LC-ωPBE gives NaCuAl₂Se₄ (space group No. 82) a volume of the conventional unit cell of 374.5 Å³, a number of atoms in the cell of 16 and a volume per atom of 23.41 Å³.

MEAM (force field) gives Mn₂Cr₆Co (space group No. 71) (remark: doubtful: it relaxed to a cell whose proportions differ from the given one's by over 8%) a volume of the conventional unit cell of 215.5 Å³, a number of formula units Z of 2 and a volume per atom of 11.97 Å³.

r2SCAN+rVV10 gives Ge₂ON₂ (space group No. 36) a volume of the conventional unit cell of 272.2 Å³ and a number of atoms in the cell of 20.

r²SCAN predicts that Cu₃VSeS₃ (space group No. 160) has a volume of the conventional unit cell (hexagonal axes) of 479.5 Å³ and a number of atoms in the cell of 24.

r2SCAN+SOC predicts that Ca₄La₄IrRu (space group No. 139) has a volume of the conventional unit cell (20 atoms) of 732.2 Å³.

r2SCAN+rVV10 gives LiSr2YTe4 (space group P2/m) a volume of the conventional unit cell (Z = 1) of 261.4 Å³.

PBE+D3(BJ) predicts that Bi₃SbTe₆ (space group No. 8) has a volume of the conventional unit cell (20 atoms) of 658.5 Å³.

r²SCAN predicts that WMo2N3 (space group P3m1) has a volume of the conventional unit cell of 241.7 Å³ and a number of formula units Z of 4.